Computed values

| Formula | Space group | Method | Remark | Result |
|---|---|---|---|---|
| AgCu2Al3 | P-3m1 | BLYP | - | unit cell volume (Z = 1) 92.37 Å³ |
| MgGeP2 | I-42d | MACE-MPA-0 (machine-learned potential) | - | unit cell volume (16 atoms) 357.1 Å³ |
| Ta4Co7Cu | C2/m | AM05 | - | cell volume 294.7 Å³; number of atoms in the cell 24 |
| LiBH4 | Pnma | DFT (r2SCAN) | - | cell volume (Z = 4) 205.7 Å³ |
| KEuPSe4 | P21/m | r2SCAN+rVV10 | - | unit cell volume (14 atoms) 398.2 Å³ |
| Co3Pt2Ni | P3m1 | DFT (r2SCAN) | - | unit cell volume (Z = 1) 75.86 Å³ |
| K3AgO | Pm-3m | r2SCAN+rVV10 | - | unit-cell volume (5 atoms) 144.6 Å³ |
| Mg2IrGa | P63/mmc | DFT (r2SCAN) | - | unit-cell volume (8 atoms) 139.0 Å³ |
| TlAmSe2 | R-3m | r2SCAN+rVV10 | - | cell volume (hexagonal axes, Z = 3) 354.8 Å³ |
| ScMnPb | P63/mmc | hybrid DFT (HSE06) | doubtful | volume of the unit cell 131.7 Å³; number of atoms in the cell 6; volume per atom 21.95 Å³ |
| wurtzite HgSe | - | DFT-PBEsol | doubtful | conventional cell volume (4 atoms) 116.4 Å³ |
| Ni2PtPd3Si3 | Amm2 | DFT (r2SCAN) | - | unit-cell volume (18 atoms) 241.9 Å³ |
| alpha-Cu3V2O8 | P-1 | r2SCAN+U | - | cell volume V (13 atoms) 155.2 Å³ |
| Pb3In2O6 | I4/mmm | SevenNet-l3i5 (machine-learned potential) | - | conventional cell volume (Z = 2) 366.3 Å³ |
| Ag2IrWO6 | R3 | DFT (r2SCAN) | - | unit cell volume (hexagonal axes, 180 atoms) 2439 Å³; volume per atom 13.55 Å³ |
| CaSi2 | P4332 | DFT-PBE | - | cell volume V (Z = 4) 259.4 Å³ |
| CoIr3Pt4Si4 | I-42m | DFT (r2SCAN) | - | unit-cell volume (24 atoms) 346.1 Å³; volume per atom 14.42 Å³ |
| ordered Cd0.5Zn0.5S | P3m1 | PET-OMAD-S (machine-learned potential) | - | volume of the conventional unit cell (4 atoms) 87.60 Å³ |
| HgTe | Pnma | BEEF-vdW | - | conventional cell volume 304.7 Å³; number of atoms in the cell 8 |
| HfNbC | Imma | DFT (r2SCAN) | - | unit cell volume (24 atoms) 364.3 Å³ |
| ordered Zn0.25Cd0.75S | Pm-3m | DFT (LDA) | - | volume of the conventional unit cell (8 atoms) 145.8 Å³ |
| C15 GdPt2 | - | vdW-DF2 | - | unit cell volume 506.4 Å³; number of atoms in the cell 24 |
| HfTaNb2N4 | P2/m | DFT-PBEsol | - | unit cell volume 86.10 Å³; number of atoms in the cell 8 |
| Hg5ZnS4Te2 | P3m1 | DFT-PBEsol | - | unit-cell volume (12 atoms) 327.3 Å³ |